{"compound": "Cu2ZnSiSe2Te2", "space_group": "Fmm2", "method": "vdW-DF3-opt2", "volume of the unit cell [Å³]": 766.5, "number of atoms in the cell": 32}
{"compound": "Sn₅GeSi₃C₃", "space_group": "Cm, #8", "method": "DFT-LDA", "unit cell volume [Å³]": 467.3, "number of formula units Z": 2, "volume per atom [Å³]": 19.47}
{"compound": "ZnCs₂S₂O₆", "space_group": "R3̄m, #166", "method": "MACE-MPA-0+D3(BJ) (machine-learned potential)", "unit cell volume (hexagonal axes) [Å³]": 566.4, "number of atoms in the cell": 33}
{"compound": "VHgLiF₆", "space_group": "P3̄1c, #163", "method": "PBE+U", "volume of the conventional unit cell (18 atoms) [Å³]": 240.7}
{"compound": "AlHf₂N MAX phase", "space_group": "P6₃/mmc, #194", "method": "r2SCAN+rVV10", "unit cell volume [Å³]": 124.2, "number of formula units Z": 2, "volume per atom [Å³]": 15.52}
{"compound": "Al₂ScBN₄", "space_group": "P3m1, #156", "method": "r2SCAN meta-GGA", "conventional cell volume [Å³]": 82.46, "number of formula units Z": 1}
{"compound": "cadmium sulfite", "space_group": "Pnma, #62", "method": "r2SCAN meta-GGA", "unit cell volume [Å³]": 260.2, "number of formula units Z": 4}
{"compound": "AlCuLu", "space_group": "P6̄2m, #189", "method": "r2SCAN meta-GGA", "cell volume V [Å³]": 160.9, "number of atoms in the cell": 9, "volume per atom [Å³]": 17.88}
{"compound": "ordered Mg₀.₈Zn₀.₂Se", "space_group": "R3̄m, #166", "method": "MACE-MPA-0 (machine-learned potential)", "unit-cell volume (hexagonal axes) [Å³]": 615.7, "number of atoms in the cell": 30, "volume per atom [Å³]": 20.52}
{"compound": "Ta4Mo3Pt", "space_group": "Pmmm", "method": "r2SCAN meta-GGA", "conventional cell volume (Z = 1) [Å³]": 132.9, "volume per atom [Å³]": 16.62}
{"compound": "dolomite-type CdMgC2O6", "space_group": "R-3", "method": "r2SCAN+D4", "unit-cell volume (hexagonal axes) [Å³]": 306.0, "number of formula units Z": 3}
{"compound": "Sn₂ZnMg₃O₈", "space_group": "R3̄m, #166", "method": "rigid-ion Morse (force field)", "unit cell volume (hexagonal axes, 42 atoms) [Å³]": 483.3, "volume per atom [Å³]": 11.51}
{"compound": "BaYPdNiO5", "space_group": "P4mm", "method": "DFT (PBEsol)", "unit cell volume [Å³]": 114.4, "number of atoms in the cell": 9}
{"compound": "B2O3", "space_group": "Ia-3", "method": "r2SCAN meta-GGA", "conventional cell volume (40 atoms) [Å³]": 417.6, "volume per atom [Å³]": 10.44}
{"compound": "Pt₂PdTa", "space_group": "Pmmn, #59", "method": "r2SCAN meta-GGA", "conventional cell volume (8 atoms) [Å³]": 123.4, "volume per atom [Å³]": 15.43}
{"compound": "Al₃Ag₂Sr", "space_group": "P6/mmm, #191", "method": "r2SCAN meta-GGA", "conventional cell volume [Å³]": 121.0, "number of formula units Z": 1}